{"compound": "MgCaF₄", "space_group": "No. 65", "method": "GGA-PBE", "unit cell volume [Å³]": 165.4, "number of formula units Z": 2, "volume per atom [Å³]": 13.78}
{"compound": "Pb₅Sn₂S₅Se₂", "space_group": "No. 160", "method": "AM05", "unit cell volume (hexagonal axes, Z = 3) [Å³]": 1091}
{"compound": "Cd₃ZnTe₃S", "space_group": "No. 160", "method": "PET-MAD-S 1.6+D3(BJ) (machine-learned potential)", "unit cell volume (hexagonal axes) [Å³]": 725.7, "number of formula units Z": 3}
{"compound": "Sc₄Ag₃Sn", "space_group": "No. 123", "method": "r2SCAN meta-GGA", "unit cell volume [Å³]": 164.9, "number of atoms in the cell": 8}
{"compound": "Al2RuO5", "space_group": "P21/c", "method": "r2SCAN meta-GGA", "unit cell volume (64 atoms) [Å³]": 589.4}
{"compound": "Hf2W3N5", "space_group": "I4/mmm", "method": "DFT-LDA", "unit cell volume (Z = 2) [Å³]": 208.4}
{"compound": "BaTi₆Ta₃C₆O₆", "space_group": "No. 12", "method": "r2SCAN meta-GGA", "unit cell volume (44 atoms) [Å³]": 551.8, "volume per atom [Å³]": 12.54}
{"compound": "Co₂PtAl", "space_group": "No. 47", "method": "SevenNet-l3i5 (machine-learned potential)", "unit cell volume (Z = 1) [Å³]": 50.98}